Simulation summary

1. ordered In0.5Al0.5Sb [I-42d, No. 122]: r²SCAN explicit (electron-phonon) part of the temperature derivative of the energy gap at room temperature -0.30 meV/K, constant-volume zero-point band-gap renormalisation -29 meV, electron-phonon renormalization of the band gap at room temperature (fixed lattice) -100 meV
2. orthorhombic calcium titanium trioxide: r²SCAN rate of change of band-gap energy with temperature at room temperature -0.19 meV/K, ΔEg(ZPR) -421 meV, vibrational correction to the energy gap at room temperature including zero-point motion -427 meV, Eg(300 K) − Eg(0 K) -6 meV, directionally averaged high-frequency permittivity 5.60; vs expt.: electronic permittivity 6.3 (perovskite)
3. MgZn2O3 [Cc]: r²SCAN implicit (volume expansion) part of the temperature derivative of the energy gap at room temperature -0.03 meV/K, ΔEg from zero-point lattice expansion -19 meV, band gap shift at room temperature due to zero-point and thermal lattice expansion -20 meV